Within DFT-r2SCAN, Li₄La₃Au₄ (Immm, No. 71) is found to have a unit-cell volume (Z = 2) of 492.6 Å³.

Within PET-MAD-S 1.6 (machine-learned potential), Y₄BiTe₃ (Pmmm, No. 47) is found to have a unit-cell volume (Z = 1) of 238.4 Å³.

In₂Ga₄PSb₅ (P3m1, No. 156) was studied in r2SCAN+D4, where its unit-cell volume (12 atoms) equals 349.1 Å³.

Mo₂GeSi₃ (Amm2, No. 38) was studied in MACE-MPA-0 (machine-learned potential), where its unit-cell volume equals 167.7 Å³ and its number of atoms in the cell equals 12.

Within PBE+U, La₂Y₂Ni₃O₁₀ (I4/mmm, No. 139) is found to have a unit-cell volume of 402.9 Å³ and a number of atoms in the cell of 34.

Y₆TeO₁₂ (R3̄, No. 148) was studied in MACE-MPA-0 (machine-learned potential), where its unit-cell volume (hexagonal axes) equals 798.6 Å³ and its number of formula units Z equals 3.

Hg₂TeS (P4̄m2, No. 115) was studied in PET-OMat-S+D3(BJ) (machine-learned potential), where its unit-cell volume (4 atoms) equals 121.6 Å³.

Within HISS, TaIr₂RuSi₂ (I4mm, No. 107) is found to have a unit-cell volume of 321.5 Å³, a number of formula units Z of 4 and a volume per atom of 13.40 Å³.

Within r2SCAN+rVV10, NbWSe3Te (P3m1) is found to have a unit-cell volume (Z = 1) of 136.4 Å³ and a volume per atom of 22.74 Å³.

TiMoF₆ (P2₁/c, No. 14) was studied in DFT-r2SCAN, where its unit-cell volume (Z = 2) equals 220.2 Å³ and its volume per atom equals 13.76 Å³.

Au₂AlGaO₄ (R3̄m, No. 166) was studied in DFT-HSE06, where its unit-cell volume (hexagonal axes, 24 atoms) equals 277.8 Å³.

Within DFT-r2SCAN, Ba5Ti3O11 (Imm2) is found to have a unit-cell volume of 555.2 Å³ and a number of formula units Z of 2.